DFT results

The (301) surface plane of tetragonal Fe$_5$Ni$_4$ (I4/mmm) was studied in r2SCAN, where its r²SCAN ΔE$_{ads}$(H) equals -0.69 eV, its CO adsorption energy (r2SCAN) equals -1.823 eV and its r2SCAN adsorption energy of H relative to that of CO equals 1.13 eV.